At the rev-vdW-DF2 level, PbHf₄Se₈Te₂ (P3m1) shows a unit cell volume of 398.4 Å³, a number of atoms in the cell of 15 and a volume per atom of 26.56 Å³.
At the r²SCAN level, PmS₂ (P2₁/c) shows a unit cell volume (Z = 4) of 259.9 Å³.
At the GGA-PBE level, CdSiP2 (I-42d) shows a unit cell volume (16 atoms) of 346.4 Å³.
At the LDA level, NbO₂ (P6₃/mmc) shows a unit cell volume of 71.58 Å³, a number of formula units Z of 2 and a volume per atom of 11.93 Å³.
At the GGA-PBEsol level, HgCd2Te3 (Pmn21) shows a unit cell volume (12 atoms) of 411.2 Å³.
At the r²SCAN level, Cr5Al8 (R3m) shows a unit cell volume (hexagonal axes, Z = 6) of 1163 Å³.
At the GGA-PBEsol level, V₃HfCN₂ (Imm2) shows a unit cell volume of 147.5 Å³ and a number of atoms in the cell of 14.
At the GGA-PBE level, Ga₃BSb₄ (R3m) shows a unit cell volume (hexagonal axes, Z = 3) of 648.3 Å³.